[HSE06+SOC] MgNb2O6 (P42/mnm), holes: Seebeck coefficient at 900 K (doping 1e+18 per cm³) = 714 μV/K, Seebeck coefficient at 900 K (doping 1e+19 per cm³) = 516 μV/K, Seebeck coefficient at 900 K (doping 1e+20 per cm³) = 320 μV/K, Seebeck coefficient at 900 K (doping 1e+21 per cm³) = 141 μV/K
[r²SCAN+SOC] trigonal molybdenum sulfide selenide (MoSeS) (P-3m1), hole transport (remark: The undoped crystal's own electrons and holes change the coefficient by 10 μV/K or more up to 10¹⁹ per cm³ at 900 K, and the second set's often at heavier doping and lower temperature too. Those values hang on the gap, and on giving electrons and holes the same relaxation time. r2SCAN usually makes a gap too narrow. HSE06 gives these bands a gap of 1.26 eV): Seebeck coefficient at 900 K (doping 1e+18 per cm³) = 96 μV/K, Seebeck coefficient at 900 K (doping 1e+19 per cm³) = 397 μV/K, Seebeck coefficient at 900 K (doping 1e+20 per cm³) = 226 μV/K, Seebeck coefficient at 900 K (doping 1e+21 per cm³) = 68 μV/K